DFT results

| Crystal | Symmetry | Method | Result |
|---|---|---|---|
| C<sub>8</sub>H<sub>6</sub>BCl<sub>2</sub>N | #2 | r²SCAN+rVV10 | unit-cell volume 820.8 Å³; number of formula units Z 4; volume per atom 11.40 Å³ |
| Ca<sub>3</sub>Nb<sub>4</sub>O<sub>12</sub>Cl<sub>2</sub> | #15 | r2SCAN meta-GGA | unit cell volume 1156 Å³; number of atoms in the cell 84; volume per atom 13.76 Å³ |
| Mn<sub>3</sub>GeN | #140 | r2SCAN meta-GGA | volume of the conventional unit cell 250.8 Å³; number of formula units Z 4 |
| YCo<sub>5</sub> | #191 | GGA-PBEsol | volume of the unit cell (Z = 1) 78.99 Å³ |